First-principles data

formula  symmetry  method  elastic tensor component C44 [GPa]  elastic tensor component C55 [GPa]  elastic tensor component C66 [GPa]  elastic tensor component C15 [GPa]  elastic tensor component C25 [GPa]  elastic tensor component C35 [GPa]
Rb₂Sb₄O₁₁  C2/m  r²SCAN  28.6  50.7  36.6  33.6  7.2  7.3